Simulation summary

r2SCAN+rVV10 gives BaMg2Se3 [Immm] a root mean square displacement (RMSD) of Se along the crystallographic a axis at 298 K of 0.115 Å, a root mean square displacement (RMSD) of Se along the crystallographic b axis at 298 K of 0.096 Å and an rms displacement of Se along c at 298 K of 0.097 Å.